CsPuSiS4 (P-1) | hybrid DFT (HSE06) | computed band gap 2.92 eV